Li4SrSb2 in R-3m, rhombohedral was studied in HSE06+D3, where its magnetic moment equals 0.00 μB/formula unit. cupric selenate in Cmcm, orthorhombic was studied in HSE06+D3(BJ) (remark: other calculations of this phase find no net moment), where its net moment equals 1.00 μB/formula unit. HoTeI in Pmmn, orthorhombic was studied in r2SCAN+D4 (remark: 4f moments left out), where its total magnetic moment equals 0.00 μB per formula unit. Within PBE+U, Sr2LuMn3O7 in Pmmm, orthorhombic (remark: another spin order may be lower) is found to have a total magnetic moment of 13.0 μB per formula unit.